DFT results

According to r2SCAN+rVV10, TlTaW₂Se₆ [P-62m] (temperature: 300) has a largest principal value of the r2SCAN BTE lattice thermal conductivity tensor at 300 K of 7.48 W/m·K, a Tr(κL)/3 of the isotopically pure material at 300 K (BTE, r2SCAN functional) of 5.43 W/m·K, a Γ_4ph/Γ_total of heat-carrying phonons at 300 K (r2SCAN, BTE) of 12.1 %, a cutoff MFP giving half of the total lattice thermal conductivity at 300 K by the BTE with the r2SCAN meta-GGA of 29.1 nm, a κ_lat along the a axis at 300 K from the phonon Boltzmann equation in r2SCAN of 7.48 W/m·K and a BTE-calculated b-direction phonon thermal conductivity κph at 300 K in r2SCAN of 7.48 W/m·K.

According to r2SCAN, Zn₂GaO₂N [Cmc2₁] (temperature: 300) has a largest principal value of the r2SCAN BTE lattice thermal conductivity tensor at 300 K of 41.76 W/m·K, a Tr(κL)/3 of the isotopically pure material at 300 K (BTE, r2SCAN functional) of 38.97 W/m·K, a Γ_4ph/Γ_total of heat-carrying phonons at 300 K (r2SCAN, BTE) of 8.3 %, a cutoff MFP giving half of the total lattice thermal conductivity at 300 K by the BTE with the r2SCAN meta-GGA of 171.0 nm, a κ_lat along the a axis at 300 K from the phonon Boltzmann equation in r2SCAN of 41.76 W/m·K and a BTE-calculated b-direction phonon thermal conductivity κph at 300 K in r2SCAN of 26.45 W/m·K.

At the r2SCAN level, Ra3La(BO3)3 [R-3] (temperature: 300) shows a largest principal value of the r2SCAN BTE lattice thermal conductivity tensor at 300 K of 1.02 W/m·K, a Tr(κL)/3 of the isotopically pure material at 300 K (BTE, r2SCAN functional) of 0.95 W/m·K, a Γ_4ph/Γ_total of heat-carrying phonons at 300 K (r2SCAN, BTE) of 14.1 %, a cutoff MFP giving half of the total lattice thermal conductivity at 300 K by the BTE with the r2SCAN meta-GGA of 14.5 nm, a κ_lat along the a axis at 300 K from the phonon Boltzmann equation in r2SCAN of 0.90 W/m·K and a BTE-calculated b-direction phonon thermal conductivity κph at 300 K in r2SCAN of 0.90 W/m·K.

At the r2SCAN level, OsBeGe [I4mm] (temperature: 300) shows a largest principal value of the r2SCAN BTE lattice thermal conductivity tensor at 300 K of 30.36 W/m·K, a Tr(κL)/3 of the isotopically pure material at 300 K (BTE, r2SCAN functional) of 32.31 W/m·K, a Γ_4ph/Γ_total of heat-carrying phonons at 300 K (r2SCAN, BTE) of 9.0 %, a cutoff MFP giving half of the total lattice thermal conductivity at 300 K by the BTE with the r2SCAN meta-GGA of 62.6 nm, a κ_lat along the a axis at 300 K from the phonon Boltzmann equation in r2SCAN of 30.36 W/m·K and a BTE-calculated b-direction phonon thermal conductivity κph at 300 K in r2SCAN of 30.36 W/m·K.

At the r2SCAN level, MnGe2O6 [P42/mnm] (temperature: 300) (remark: without scattering by spins) shows a largest principal value of the r2SCAN BTE lattice thermal conductivity tensor at 300 K of 43.94 W/m·K, a Tr(κL)/3 of the isotopically pure material at 300 K (BTE, r2SCAN functional) of 37.23 W/m·K, a κ_lat along the a axis at 300 K from the phonon Boltzmann equation in r2SCAN of 31.55 W/m·K, a BTE-calculated b-direction phonon thermal conductivity κph at 300 K in r2SCAN of 31.55 W/m·K and a κL along c at 300 K (r2SCAN-BTE) of 43.94 W/m·K.

According to r2SCAN, Ag₂Ga₂TeS₃ [C2] has a largest principal value of the r2SCAN BTE lattice thermal conductivity tensor at 300 K of 0.72 W/m·K.